Computed values

compound	symmetry	method	remark	magnetic moment [μB/formula unit]
HfTi2VO8	P-1	HSE06+D3(BJ)-ATM	another spin order may be lower	1.00
rhombohedral intermetallic Zr2Co17	R-3m, rhombohedral	r²SCAN	-	27.47